First-principles data

We ran r2SCAN meta-GGA on Co2ZnGa2 [P4/mbm] and found that its mean Bader charge (Co) is -0.33 e, its mean Bader charge (Zn) is 0.21 e and its mean Bader charge (Ga) is 0.22 e.
When a film of orthorhombic CaBr₂(110) on orthorhombic Gd₃NbO₇(111) is calculated with r2SCAN+rVV10, the work of separation is 1.16 J/m², the shortest distance across is 2.17 Å and the interface dipole is 3.68 eV.
When Ca₃PuBr₈ [R3̄m] is calculated with r2SCAN+rVV10 shifted to the HSE06 gap, the refractive index at long wavelengths is 1.87, the electronic permittivity is 3.51, the refractive index at 589 nm is 1.89, the birefringence at long wavelengths is 0.125, the birefringence at 589 nm is 0.201 and the onset of direct absorption at 1 per μm is 1.66 eV.
We ran r2SCAN+rVV10 on the 119Sn Mössbauer spectrum of TlGaSnSe3 [Cmcm] and found that its isomer shift against CaSnO3 or SnO2 (Sn) is 3.83 mm/s, its quadrupole splitting (Sn) is -0.30 mm/s and its field gradient Vzz (Sn) is 3.61 ×10²¹ V/m².
When NaSrBr₂Cl [Cmcm] is calculated with r2SCAN+rVV10, the nearest neighbours (Na–Cl) is 2.71 Å, the nearest neighbours (Sr–Cl) is 2.90 Å and the nearest neighbours (Na–Br) is 2.95 Å.
We ran r2SCAN meta-GGA on Ba₂Zn₃Ge [Fmmm] and found that its plasma frequency is 2.31 eV, its rms Fermi velocity is 3.79 ×10⁵ m/s, its resistivity times mean free path is 43.3 ×10⁻¹⁶ Ω m², its lowest plasma frequency is 1.84 eV, its highest plasma frequency is 2.53 eV and its resistivity times mean free path along best axis is 38.2 ×10⁻¹⁶ Ω m².
We ran r2SCAN meta-GGA on Rb₃KRh₂O₆ [C2/m] and found that its field gradient Vzz (K) is -1.28 ×10²¹ V/m², its field gradient's asymmetry (K) is 0.44, its quadrupole coupling size (K) is 1.87 MHz, its highest NQR line (K) is 0.963 MHz, its field gradient Vzz (Rh) is -28.0 ×10²¹ V/m² and its field gradient's asymmetry (Rh) is 0.56.
When L12 AgCu₃ [Pm3̄m] is calculated with SevenNet-l3i5 (machine-learned potential), the volume is 13.4 Å³ per atom.
We ran r2SCAN meta-GGA on Ru₂ZrSi [Fm3̄m] and found that its highest polar longitudinal frequency is 313 cm-1.
When Cd substituting for Al (site 2 of 2) in InGaAlSb3 [Pm] (1 in 4) is calculated with DFT (PBEsol), the substitution energy is 0.52 eV.
We ran optB88-vdW on a neutral missing Cu atom (VCu) (site 2 of 4) in AuCu₇Sn₈ [P3̄m1] (simulation box of 48 atoms) and found that its density of states within about 0.4 eV of the Fermi level is 0.351 states/eV per atom.
We ran r2SCAN meta-GGA on Sr₂Au₃ [Cmcm] and found that its volume is 27.4 Å³ per atom.
When Ca₃Ag₃Au [R3̄] is calculated with r2SCAN meta-GGA, the states at the Fermi level per eV per atom of its element (Ca 3d) is 0.36, the states at the Fermi level per eV per atom of its element (Ag 4d) is 0.022 and the states at the Fermi level per eV per atom of its element (Au 5d) is 0.039.
When Ta₁₂Sn₃As [Pmmm] is calculated with r2SCAN meta-GGA, the mean Bader charge (Ta) is 0.32 e, the mean Bader charge (Sn) is -0.87 e and the mean Bader charge (As) is -1.23 e.
When a (001)-oriented Fe₂Al surface [I4₁/amd] (16.7 Å thin film) is calculated with HSE06 hybrid DFT, the magnetic moment is 1.78 μB per atom.
When NaLi₂CrCl₆ [C2/c] is calculated with r2SCAN+U, the field gradient Vzz (Na) is 0.43 ×10²¹ V/m², the field gradient's asymmetry (Na) is 0.79, the quadrupole coupling size (Na) is 1.09 MHz, the highest NQR line (Na) is 0.600 MHz, the field gradient Vzz (Li) is -0.043 ×10²¹ V/m² and the field gradient's asymmetry (Li) is 0.97.
We ran r2SCAN+rVV10 on a film of perovskite Ti₃AlC(110) on orthorhombic RuAs₂(010) (remark: this method failed a lab check: work of separation) and found that its work of separation is 3.80 J/m².
When holes in Bi3In3S8 [R-3m] is calculated with r2SCAN + SOC (remark: The undoped crystal's own electrons and holes change the coefficient by 10 μV/K or more up to 10²¹ per cm³ at 300 K, up to 10²¹ at 600 K and up to 10²¹ at 900 K, and the second set's often at heavier doping and lower temperature too. Those values, of which some even have their sign reversed, hang on the overlap, and on giving electrons and holes the same relaxation time. r2SCAN can close a real gap. HSE06 gives these bands no gap), the Seebeck coefficient at 300 K (doping 1e+18 per cm³) is -3 μV/K, the Seebeck coefficient at 300 K (doping 1e+19 per cm³) is -3 μV/K, the Seebeck coefficient at 300 K (doping 1e+20 per cm³) is -3 μV/K and the Seebeck coefficient at 300 K (doping 1e+21 per cm³) is -4 μV/K.
When Hf₃RuRh₄ [Pbam] is calculated with DFT (PBEsol), the volume is 15.8 Å³ per atom.
We ran r2SCAN meta-GGA on SrCaLaSbO6 [P-1] and found that its bulk modulus is 131 GPa.
We ran HSE06 hybrid DFT on a (011)-oriented Ge₃F₈ surface [P2₁/c] (terminated by Ge over F, from the bulk band edges) and found that its surface electron affinity is 2.93 eV.
When a (010)-oriented K₄MgW₃O₁₂ surface [P1̄] (terminated by O over K) is calculated with r2SCAN meta-GGA, the filled surface states above valence top is 0.26 eV and the tensile surface stress averaged over directions is 0.1 N/m.
We ran r2SCAN+rVV10 shifted to the HSE06 gap on indium monosulfide [P6₃/mmc] and found that its refractive index at long wavelengths is 2.57, its electronic permittivity is 6.63, its refractive index at 589 nm is 2.79, its birefringence at long wavelengths is 0.128, its birefringence at 589 nm is 0.211 and its onset of direct absorption at 1 per μm is 1.72 eV.
We ran r2SCAN meta-GGA on Ti₆V₂Mo [P1̄] and found that its bulk modulus is 119 GPa.
When AuZn6Ga [P-1] is calculated with r2SCAN meta-GGA, the states at the Fermi level per eV per atom of its element (Au 5d) is 0.055, the states at the Fermi level per eV per atom of its element (Zn 3d) is 0.007, the states at the Fermi level per eV per atom of its element (Ga 4s) is 0.058 and the states at the Fermi level per eV per atom of its element (Ga 4p) is 0.36.
When a (101̄)-oriented AgPd₇O₁₂ surface [P2/m] is calculated with r2SCAN+U, the work function is 6.01 eV.
We ran r2SCAN meta-GGA on Ca₂Rh₂O₇ [Fd3̄m] and found that its interband ε2 (3 eV) is 5.5 and its interband ε2 (5 eV) is 4.4.
We ran r2SCAN meta-GGA on YCuSb₂ [P4/nmm] and found that its density is 7.19 g/cm³.
We ran r2SCAN+rVV10 on W₃MoS₈ [P6̄m2] and found that its shear modulus is 42.2 GPa, its Young's modulus is 103 GPa, its Poisson ratio is 0.21, its density is 6.91 g/cm³, its hydrostatic bulk modulus is 40.9 GPa and its universal anisotropy index is 6.1.
We ran DFT-LDA on WTiS2Se2 [P-6m2] and found that its density of states within about 0.2 eV of the Fermi level is 0.385 states/eV per atom.
When FeCo₃ [P4/mmm] is calculated with r2SCAN meta-GGA, the absorption of a small sphere in water (400 to 700 nm) is 14 μm²/μm³ and the absorption of a small sphere in water (700 to 1350 nm) is 4.4 μm²/μm³.
When KPbLaBr₆ [P3̄1c] is calculated with r2SCAN+rVV10 shifted to the HSE06 gap, the refractive index at 589 nm (across c) is 1.89 and the refractive index at 589 nm (along c) is 1.84.